rigid-ion Morse (force field) gives Sr2SnTiO6 [P4mm, No. 99] (remark: doubtful) a volume of the unit cell (Z = 1) of 127.5 Å³ and a volume per atom of 12.75 Å³. MACE-MPA-0 (a learned potential that was trained on PBE), at its own relaxed structure and not DFT's predicts that CrB-type ScSi has a unit cell volume (8 atoms) of 144.2 Å³ and a volume per atom of 18.02 Å³. PBEsol predicts that NaBiHfTiO6 [F-43m] has a volume of the conventional unit cell of 496.3 Å³, a number of formula units Z of 4 and a volume per atom of 12.41 Å³. PBEsol gives Fe6CoNi5 [P4/mmm, No. 123] a unit cell volume (Z = 1) of 129.4 Å³. vdW-DF-cx gives tetragonal PbTiO3 a cell volume (Z = 1) of 62.03 Å³. PBE predicts that CdZn3O4 [Cm] has a unit cell volume of 215.8 Å³ and a number of formula units Z of 2. PBEsol predicts that Sr5Se4Te [I4/m, No. 87] has a unit cell volume of 620.2 Å³ and a number of formula units Z of 2. TPSS predicts that BaI2 [Fm-3m, No. 225] has a volume of the unit cell (Z = 4) of 577.9 Å³. r²SCAN+rVV10 predicts that KLi2SbI6 [R-3, No. 148] has a unit cell volume (hexagonal axes, 30 atoms) of 1170 Å³. PBEsol predicts that PbCu2O3 [Cmmm] has a conventional cell volume (Z = 2) of 161.8 Å³. PET-OMat-S (machine-learned potential) predicts that Sn5C3Ge2 [I-4m2, No. 119] has a cell volume V (Z = 2) of 423.3 Å³ and a volume per atom of 21.17 Å³. PBEsol gives Hf3ZrO8 [P-4m2, No. 115] a unit-cell volume of 131.0 Å³ and a number of formula units Z of 1. r²SCAN predicts that cubic Mg2Ge has a unit cell volume (Z = 4) of 257.9 Å³. PBE predicts that Hf5V4Fe11 [I4/m, No. 87] has a unit cell volume (40 atoms) of 546.4 Å³. PET-OMat-S (machine-learned potential) predicts that Pb3Cd2Se2Te3 [R3m, No. 160] has a volume of the conventional unit cell (hexagonal axes, Z = 3) of 914.7 Å³. PBE+D3(BJ) gives Ba2PbSnCl8 [P4mm, No. 99] a unit cell volume (Z = 1) of 342.0 Å³.